PdIrLaGe₂ in I-4m2, no. 119 / r2SCAN meta-GGA / first-neighbor distance r(Ir–Ge) 2.50 Å / first-neighbor distance r(Pd–Ge) 2.50 Å / first-neighbor distance r(La–Ge) 3.31 Å
NbTi₃Hf₄ in Pmm2, no. 25 / r2SCAN meta-GGA / reflectance at 450 nm 57 % / reflectance at 550 nm 60 % / reflectance at 633 nm 61 % / reflectance at 650 nm 61 %
VOI in Pmmn, no. 59 / r2SCAN+U+rVV10 / electron effective mass parallel to the layers 1.9 m_e / electron DOS effective mass 6.4 m_e / N_c at room temperature 4.1e+20 cm⁻³ / energy separation to the next conduction band of the same spin 0.00 eV / effective hole mass 0.81 m_e / in-plane m_h* 0.54 m_e
RhSr₂H₇ in C2/c, no. 15 / r2SCAN meta-GGA / electron occupation of the 4d subshell per rhodium atom 8.3 / occupied Rh 4d band center relative to the valence band maximum -1.62 eV / electron occupation of the 1s subshell per hydrogen atom 1.4 / occupied H 1s band center relative to the valence band maximum -2.17 eV